Calculated properties

MgRh3(SO4)6 (space group R3) by r²SCAN → cell volume (hexagonal axes, 102 atoms) 1272 Å³
ordered Mg0.75Zn0.25O (space group Pm-3m) by r²SCAN → cell volume V (8 atoms) 75.53 Å³
MoPt2 (space group I4/mmm) by r²SCAN → cell volume (Z = 2) 91.28 Å³
NiRh6Ir (space group P4/mmm) by r²SCAN → cell volume V 107.8 Å³, number of atoms in the cell 8, volume per atom 13.47 Å³
ScAuAg2 (space group P4mm) by TM → cell volume V 71.96 Å³, number of formula units Z 1
NbMoS3Se (space group P3m1) by SCAN+rVV10 → unit cell volume (6 atoms) 115.9 Å³
W2SSe3 (space group P-3m1) by GFN1-xTB (tight binding) → cell volume 220.5 Å³, number of formula units Z 2, volume per atom 18.38 Å³
BiSb3S3Te3 (space group Pm) by rVV10 → unit cell volume (10 atoms) 308.4 Å³
SrSe2 (space group C2/c) by PBEsol → volume of the unit cell (12 atoms) 336.2 Å³, volume per atom 28.02 Å³
AlBN2 (space group Pmn21) by r²SCAN → cell volume V 64.14 Å³, number of formula units Z 2
wurtzite zinc sulphide (space group P63mc) by MS2 → cell volume V (4 atoms) 78.51 Å³
Cu3AsSe4 (space group P-43m) by r²SCAN → cell volume (8 atoms) 171.6 Å³
Cu2Ga2Te3S (space group C2) by r2SCAN+rVV10 → cell volume V 392.6 Å³, number of formula units Z 2
Mg3CdO4 (space group Pm-3m) by PET-OMAD-S (machine-learned potential) → volume of the conventional unit cell 84.96 Å³, number of formula units Z 1
Cd3ZnSeTe3 (space group Pmm2) by Stillinger-Weber (force field) → unit cell volume 247.1 Å³, number of formula units Z 1, volume per atom 30.89 Å³
Ba2BiAt (space group R-3m) by r2SCAN+rVV10 → volume of the unit cell (hexagonal axes) 570.2 Å³, number of formula units Z 3, volume per atom 47.52 Å³
CaZnSeTe (space group R3m) by PBE → cell volume (hexagonal axes, 12 atoms) 306.3 Å³
Hg2CdTe2Se (space group Imm2) by r²SCAN → unit cell volume (Z = 2) 399.0 Å³
CaBe2F6 (space group P2) by r²SCAN → cell volume (9 atoms) 100.6 Å³
CuCrRhSe4 (space group Imma) by r²SCAN → unit-cell volume 550.2 Å³, number of atoms in the cell 28, volume per atom 19.65 Å³
tetragonal Na3SbS4 (space group P-421c) by optB88-vdW → unit cell volume (16 atoms) 370.6 Å³
NiZn3 (space group I4/mmm) by vdW-DF3-opt2 → conventional cell volume 101.0 Å³, number of atoms in the cell 8, volume per atom 12.62 Å³
Mn2Fe3Ni3 (space group R-3m) by PBEsol (remark: doubtful) → cell volume V (hexagonal axes) 248.3 Å³, number of formula units Z 3
Sr2CaMgCl8 (space group Immm) by SevenNet-0 (machine-learned potential) → unit cell volume 718.3 Å³, number of atoms in the cell 24